With r²SCANh, we obtain for Ti7ZrHg8O24 (R3) an electronic permittivity of 6.33, a lowest optical vibration at Γ of -16 cm⁻¹ and a highest vibration at Γ, with the longitudinal shift of 829 cm⁻¹.
With DFT-r2SCAN, we obtain for As on B's site next to C on As's site in cubic BAs (F-43m) (remark: As_B–C_As(+1) can rearrange into a lower defect; As_B–C_As(0) can rearrange into a lower defect; As_B–C_As can rearrange into a lower defect) a transition level above valence band (+1/0) of 0.77 eV.
With DFT-r2SCAN, we obtain for MoFe2Ni (I-4m2) (remark: metallic, and in good metals electrons carry most of the heat) a bulk over shear modulus of 2.64, a longitudinal sound speed of 5.77 km/s, a transverse sound speed of 2.89 km/s, a mean sound speed of 3.24 km/s, a Debye temperature of 420 K and a minimum lattice thermal conductivity of 1.2 W/(m K).
Calculations on Zn2CuPt2CoTi2 (P-4m2) with r²SCAN + spin-orbit coupling yield a magnetic anisotropy constant of -0.33 MJ/m³ and a magnetic anisotropy energy of -0.23 meV per magnetic atom.
Calculations on AuIn2Te (R-3m) with r²SCAN+rVV10 yield a resistivity times mean free path along worst axis of 14.6 ×10⁻¹⁶ Ω m².
With DFT-r2SCAN, we obtain for Zn8Nb3Zr (P3m1) a largest spin moment within a sphere of 0.74 μB.
Calculations on a vacant As site (Va(As)) in Hg3Cu6As4S12 (R3) (Wyckoff position 9b at (0.17, 0.12, 0.99), most favourable chemical potential limit for the defect) with r²SCAN with HSE06 band edges yield a formation energy with Fermi level in mid gap of 1.18 eV.
With DFT-PBEsol, we obtain for Na4Ni5Pd (Cm) a density of 4.722 g/cm³, a mean distance to the nearest neighbour of 2.537 Å, a lattice constant a of 6.182 Å, a lattice constant b of 9.171 Å, a lattice constant c of 6.183 Å and a β of the conventional cell of 99.30 °.
With a model fitted to full electron-phonon transport (PBEsol, on bands fitted to HSE06's), we obtain for BiCaSbO6 (P312) (carriers: electrons) a best power factor with electrons, as a mean over directions, by a model fitted to full matrix elements of 2.8 μW/(cm K²).
With r²SCAN with HSE06 band edges, we obtain for a native F interstitial (F(i)) in Au2MgF8 (P21/c) a transition level above valence band (0/-1) of 2.48 eV and a transition level below conduction band (0/-1) of 1.71 eV.
Calculations on Ag5Mg6Ge (P2/m) with DFT-r2SCAN yield a mean Bader charge (Mg) of 1.56 e, a mean Bader charge (Ag) of -1.51 e and a mean Bader charge (Ge) of -1.79 e.
Calculations on trigonal Se with DFT (LDA) yield a median energy of the optical transitions of 3.321 eV.